formula & symmetry & system & method & remark & result & experiment \\
\hline
Mg$_7$Si$_2$O$_8$(OH)$_6$ phase A & - & - & r2SCAN & - & F$_{vib}$(50 K) 131 meV/atom; F$_{vib}$(100 K) 130 meV/atom; F$_{vib}$(200 K) 126 meV/atom; F$_{vib}$(298 K) 116 meV/atom; F$_{vib}$(600 K) 57 meV/atom; F$_{vib}$(1000 K) -70 meV/atom & - \\
La2AgScTe5 & Cmc21 & - & r2SCAN+rVV10 shifted to the HSE06 gap & - & computed onset–gap separation (E$_{onset}$ − E$_{gap}$) 0.47 eV; photon energy hν at the 10 per micron onset of direct absorption 1.62 eV; α at 589 nm (direct transitions only) 15 per μm; ideal solar cell efficiency for a 0.5 μm thick absorber with direct absorption only 16.3 % & - \\
ordered SrSi$_{1.5}$Ge$_{0.5}$O$_5$ & #2 & - & r2SCAN & - & lowest q = 0 optical phonon frequency ν$_{opt}$ (minus sign if imaginary) 97.95 1/cm; relative permittivity ε$_r$ (electronic contribution, averaged over directions) 3.238; n$_∞$ (orientational average) 1.799 & - \\
BaAu$_4$Al & #12 & - & r2SCAN & - & ⟨q$_{Bader}$⟩(Ba) 1.38 e; ⟨q$_{Bader}$⟩(Au) -0.84 e; ⟨q$_{Bader}$⟩(Al) 1.96 e & - \\
Pd$_2$InBi & #57 & - & r2SCAN & - & 450 nm reflectance 58 %; 550 nm reflectance 64 %; 633 nm reflectance 68 %; 650 nm reflectance 69 % & - \\
U2Pt3Al & P63/mmc & - & r2SCAN & - & bulk elastic modulus 162 GPa & - \\
TiVO$_3$ & #148 & - & r2SCAN+SOC & - & vanadium orbital moment m$_{orb}$ for S ∥ c -0.027 μB; m$_L$(V) with spins along the a direction -0.026 μB & - \\
Fe$_2$PdAu & #123 & - & r2SCAN & - & CIE L* 82; CIELAB a* (+ red, − green) 2; CIELAB b* (+ yellow, − blue) 9; CIELAB chroma C* 9 & - \\
CsKNH5 & Cm & - & B3PW91 & - & V/N 19.1 Å³ per atom & - \\
MoNi2Si3 & Pmc21 & - & r2SCAN & - & unscreened plasma frequency 3.50 eV; Fermi velocity v$_F$ (rms) 5.48 ×10⁵ m/s; figure of merit ρ$_{0λ}$ 23.1 ×10⁻¹⁶ Ω m²; minimum plasma energy ħω_p 1.62 eV; maximum plasma energy ħω_p 4.42 eV; resistivity scaling figure of merit ρλ for the best axis 15.6 ×10⁻¹⁶ Ω m² & - \\
PdGa$_4$ & #114 & - & r2SCAN & - & Re ε$_r$ at 633 nm wavelength -21; dielectric loss factor ε″ at 633 nm wavelength 31 & - \\
RaMnSbF & P4/nmm & - & HSE06 & - & computed band gap E$_g$ 1.63 eV & - \\
Y$_5$Bi$_3$ & #193 & - & r2SCAN+rVV10 & - & enthalpy of formation -0.89 eV per atom & - \\
AlB2-type titanium diboride & - & - & PBE+D3 & - & bulk elastic modulus 269 GPa & bulk modulus = 237 GPa \\
MnCo$_2$Pd & #99 & at 3 GPa & AM05 & - & V/N 12.0 Å³ per atom & - \\
ScPd$_{14}$Au & #123 & - & r2SCAN & - & unscreened plasma frequency 4.59 eV; Fermi velocity v$_F$ (rms) 3.15 ×10⁵ m/s; figure of merit ρ$_{0λ}$ 9.09 ×10⁻¹⁶ Ω m²; minimum plasma energy ħω_p 4.09 eV; maximum plasma energy ħω_p 4.82 eV; resistivity scaling figure of merit ρλ for the best axis 8.47 ×10⁻¹⁶ Ω m² & - \\
Hf2CN4 & P-3m1 & - & PBEsol & - & hole effective mass (harmonic mean over directions) 1.323 m₀; shear modulus (VRH average) 32.58 GPa; Young's modulus (Voigt–Reuss–Hill average) 92.08 GPa; elastic stiffness constant C$_{11}$ 232.8 GPa; elastic stiffness constant C$_{12}$ 163.7 GPa & - \\
InAs/GaSb, strained to InAs (110) & - & - & HSE06+SOC & - & conduction band step from the first layer to the second layer 0.948 eV; valence band step from the second layer to the first layer -0.629 eV; computed E$_g$(first layer) 0.300 eV; computed E$_g$(second layer) 0.619 eV & the interface of GaSb with InAs: valence band offset = 0.52 eV (in size); the interface of InAs with GaSb: conduction band offset = 0.88 eV (GaSb's edge is the higher, 300 K) \\
MgZn7S6Se2 & P3m1 & - & PET-OMAD-S (machine-learned potential) & - & lowest q = 0 optical phonon frequency ν$_{opt}$ (minus sign if imaginary) 27.28 1/cm; orientation-averaged phonon thermal conductivity at room temperature 11.85 W m-1 K-1; phonon thermal conductivity perpendicular to the c-axis at room temperature 13.68 W m-1 K-1; lattice thermal conductivity κ$_L$ along c at room temperature 8.195 W m-1 K-1; Tr(κ$_L$)/3 at room temperature with zero isotopic mass variance 12.35 W m-1 K-1 & - \\
Na$_2$SrNpTe$_4$ & #10 & - & r2SCAN+rVV10 & - & Np 6d orbital occupancy per atom 2.3; Np 5f orbital occupancy per atom 4.0; mean energy of the filled neptunium 5f states measured from the valence band edge -1.15 eV; Te 5s orbital occupancy per atom 1.7; mean energy of the filled tellurium 5s states measured from the valence band edge -10.00 eV; Te 5p orbital occupancy per atom 4.8 & - \\
Hf$_2$ZrGa$_4$ & #139 & - & r2SCAN & - & mean Hf Bader volume 15.7 Å³; mean Zr Bader volume 17.2 Å³; mean Ga Bader volume 19.9 Å³ & - \\
IrPTe & #29 & - & r2SCAN & - & Debye-averaged speed of sound 3.61 km s⁻¹; maximum speed of sound in any direction 5.92 km s⁻¹; min. single-crystal sound speed (all directions) 2.97 km s⁻¹; longitudinal acoustic impedance of the polycrystalline aggregate 57.0 MRayl; Cahill's glass limit of the phonon thermal conductivity at room temperature 0.85 W m-1 K-1 & - \\
Sc$_5$Co$_4$Pt & #123 & - & r2SCAN & - & mean ε2 over 800–2500 nm (interband only, no Drude term) 20 & - \\
zirconium nitride bromide (ZrNBr) & #166 & Gd-for-Zr substitution & r2SCAN+rVV10 with HSE06 band edges & 4f levels left out & trap depth E$_c$ − E$_t$ (-/0) 2.25 eV & - \\